Sr4CaAl9 in R-3m by anisotropic Eliashberg theory in r2SCAN → superconducting temperature by anisotropic Eliashberg theory in r2SCAN 0.2 K
V2BC in Cmcm by anisotropic Eliashberg theory in r2SCAN → superconducting temperature by anisotropic Eliashberg theory in r2SCAN 9.3 K